Computed values

r2SCAN gives CaB2Se4 [Cccm] (on the lattice of CaB2S4) a mean NN distance of 2.148 Å and a mean Se-site bond distance (CN = 2) of 2.032 Å.
PET-OMat-S (machine-learned potential) gives cubic CaYAgAl [No. 216] a bulk modulus of 51 GPa.
PBEsol predicts that orthorhombic TaMo2Si6 [No. 21] has a softest optical mode frequency at q = 0 (negative if unstable) of 156.3 cm^-1, an electron-phonon interaction constant lambda of 0.269 and an electronic mean free path ℓ at 300 K of 7.090 nm.
r2SCAN+rVV10 gives monoclinic MnVS4 [No. 10] an elastic tensor component C46 of 6.0 GPa.
r2SCAN gives MgZnGa4 [Pmmm] a free-carrier plasma energy without interband screening of 9.92 eV, an unscreened plasma energy (minimum over polarisation directions) of 9.36 eV, a lowest plasmon energy ħω_pl of 13.30 eV, a plasmonic quality factor −ε_1/ε_2 at 633 nm of 1.5, a solar absorptance of an opaque sample of 12 % and a light transmittance τ_v of a 10 nm layer of 9 %.
r2SCAN gives orthorhombic PtAg3Au4 [No. 71] an interband imaginary permittivity ε″ at 0.5 eV of 62, an interband imaginary permittivity ε″ at 0.75 eV of 49, an interband imaginary permittivity ε″ at 1 eV of 25, an interband imaginary permittivity ε″ at 1.25 eV of 15, an interband imaginary permittivity ε″ at 1.5 eV of 12 and an interband imaginary permittivity ε″ at 2 eV of 9.8.
r2SCAN gives monoclinic AcSbF8 [No. 11] a Bader volume averaged over Ac sites of 21.1 Å3, a Bader volume averaged over Sb sites of 8.2 Å3 and a Bader volume averaged over F sites of 16.0 Å3.
r2SCAN+rVV10 gives triclinic CoC4H2O4·3H2O [No. 2] (remark: the magnetic order is undecided) a maximum local magnetic moment of 2.60 μB, a saturation magnetic polarisation J_s of 0.19 T and an energy change from FM to the most stable non-FM ordering of 0.0 meV per magnetic atom.
r2SCAN predicts that hexagonal Sc2Mn3Ni [No. 194] has a reflectance (λ = 450 nm) of 52 %, a reflectance (λ = 550 nm) of 53 %, a reflectance (λ = 633 nm) of 56 % and a reflectance (λ = 650 nm) of 57 %.
r2SCAN gives DyRhIn5 [P4/mmm] an In 5p orbital occupancy per atom of 2.0 and an occupied In 5p band center relative to the Fermi level of -3.41 eV.
HSE06 predicts that monoclinic Cd3HgZn2Te6 [No. 8] (under biaxial strain of +3% in the (100) plane) has a calculated lowest direct band-gap energy E_dir of 1.134 eV, an E(ε) − E(0) of 8.515 meV per atom and a mean in-plane stress (negative in compression) of 1.342 GPa.
r2SCAN+rVV10 gives a (20-1) slab of monoclinic Cs2GeSe3 [No. 12] (Cs-terminated, with Se beneath) an isotropic part of the surface stress tensor (positive for tension) of -0.2 N/m.
r2SCAN+rVV10 predicts that monoclinic CrV2Te2Se4 [No. 7] has a density of states at the Fermi energy of 0.23 per eV per atom.
r2SCAN predicts that orthorhombic Hf3Ni2Rh [No. 65] has a Fermi-level density of states g(E_F) in the presence of SOC of 0.62 per eV per atom and a cohesive energy with SOC of 5.97 eV atom⁻¹.
r2SCAN+rVV10 predicts that fcc copper (111) deposited on cubic Mg3NF3 (100) has a shortest interatomic distance across the interface of 2.06 Å and an interface dipole (ID) of 1.97 eV.
r2SCAN predicts that Pt12CuSn3 [P4/mmm] has an ω_p of 2.95 eV, a Fermi-surface rms average of v_F of 2.83 ×10⁵ m/s, an electrical resistivity times electron MFP of 17.7 ×10⁻¹⁶ Ω m², a minimum unscreened plasma frequency of 1.65 eV, a maximum plasma energy ħω_p of 3.42 eV and a ρ_0λ along the best axis of 13.7 ×10⁻¹⁶ Ω m².